First-principles data

At the r2SCAN level, Cu3Cr(PO4)4 (Pm) shows a distance between the nearest phosphorus and oxygen atoms of 1.50 Å, a distance between the nearest copper and oxygen atoms of 1.83 Å and a distance between the nearest chromium and oxygen atoms of 1.89 Å.